Calculations on the (010) surface of γ-CsPbI3 (space group Pnma) (9.5 Å film) with SevenNet-0 (machine-learned potential) yield a specific surface energy of 0.09 J/m^2.
Calculations on a neutral Ni vacancy in SrNi2P2 (space group I4/mmm) (Ni-rich) with r²SCAN yield a formation energy before geometry optimization of 1.46 eV and a total moment difference (final − initial) of 0.0 Bohr magnetons.
With r²SCAN, against HSE06's band edges, we obtain for the H interstitial in triclinic FeGeSi<sub>30</sub> (space group P1, triclinic) a donor ionization energy of 1.02 eV, a min(E<sub>T</sub> − E<sub>V</sub>, E<sub>C</sub> − E<sub>T</sub>) for the deepest defect level of 0.30 eV, an acceptor charge transition level referenced to the VBM of 0.92 eV and a H⁺ interstitial formation energy at the valence band edge of 0.43 eV.
With SevenNet-0 (machine-learned potential), we obtain for monoclinic Co<sub>5</sub>Ni<sub>2</sub> (space group C2/m, monoclinic) a lowest Γ-point phonon frequency excluding acoustic modes (imaginary reported as negative) of 129.2 cm⁻¹.
Calculations on rhombohedral Tl<sub>3</sub>Y<sub>3</sub>NpSe<sub>8</sub> (space group R-3m, rhombohedral) with r²SCAN+rVV10 shifted to the HSE06 gap yield a calculated E<sub>onset</sub> − E<sub>g</sub> of 0.87 eV, a direct-transition absorption onset at α = 10 × 10⁴ cm⁻¹ of 3.13 eV, an α<sub>dir</sub>(589 nm) of 0.65 per μm and an ideal solar cell efficiency η (thickness L = 0.5 μm, direct absorption) of 13.1 %.
Calculations on tetragonal Cr<sub>3</sub>WSb<sub>8</sub> (space group P422, tetragonal) (biaxially strained by -3.6% in the (110) plane) with HSE06 yield a volume per atom of 20.9 Å³/atom.
Calculations on triclinic CuGaCOCl<sub>4</sub> (space group P-1, triclinic) with r²SCAN+rVV10 yield an energy above the ground-state hull of 75 meV per atom, a cohesive energy per atom of 3.92 eV/atom and a mass density of 2.77 g/cm3.
Calculations on rhombohedral Fe<sub>6</sub>C<sub>3</sub>N<sub>2</sub> (space group R-3m, rhombohedral) with AM05 yield a calculated band gap E<sub>g</sub> of 0.00 eV.